Within r2SCAN with hybrid band edges, 4H-SiC with a ZrO2 overlayer (remark: a learned potential made the glass) is found to have a hole barrier of 2.044 eV.
Fe3ZnCa4Si8O24 (No. 3) was studied in r2SCAN+U, where its electron effective mass equals 0.53 m_e.
FeScSrBaO6 (No. 216) was studied in AM05 (remark: not the ground state), where its largest spin moment on one atom equals 2.272 μB.
beta-Mo2ZrO8 (-0.8% axial strain in the [010] direction) was studied in r²SCAN, where its longest distance from Mo to its first shell of neighbours equals 2.054 Å and its mean transverse strain equals 0.214 %.
Al16Ir7Ti6 (No. 225) was studied in r²SCAN, where its states at the Fermi level equals 0.57 per eV per atom.
Within GFN1-xTB (tight binding), Si (No. 206) (+1% (111) biaxial strain) is found to have an energy relative to the unstrained cell of 1.591 meV/atom and a mean in-plane stress, positive in tension of 1.238 GPa.
Within r²SCAN, CoFe8Zr3 (No. 160) is found to have a field gradient Vzz (Co) of -1.96 ×10²¹ V/m², a field gradient's asymmetry (Co) of 0.00, a quadrupole coupling size (Co) of 19.9 MHz and a highest NQR line (Co) of 4.26 MHz.
Within r²SCAN, SrHfTeO6 (P-31c) is found to have a highest mode slope of 4.8 cm-1/GPa, a highest mode Gruneisen parameter of 0.58, a least Gruneisen parameter of modes from 50 cm-1 of -1.5 and a bulk modulus of 84 GPa.
Neutral bismuth on the tellurium site (site 1 of 2) in Y6Ge2BiTe3 (No. 12) (36 atoms per supercell) was studied in HSE06, where its density of states within about 0.4 eV of the Fermi level equals 0.162 states/eV per atom.
Ba2SbBr (P4/mmm) (on the lattice of Sr2SbBr) was studied in r2SCAN+rVV10, where its density of states within about 0.2 eV of the Fermi level equals 0.111 states/eV per atom.
C6H4AgNO2 (No. 14) was studied in r2SCAN+rVV10, where its elastic constant (C11) equals 22.1 GPa, its elastic constant (C12) equals 14.2 GPa, its elastic constant (C13) equals 22.9 GPa, its elastic constant (C22) equals 216 GPa, its elastic constant (C23) equals 13.6 GPa and its elastic constant (C33) equals 26.3 GPa.
VAlAsO (P4/nmm) was studied in r²SCAN, where its wavelength (dip in reflectance) equals 410 nm and its reflectance (dip in reflectance) equals 40 %.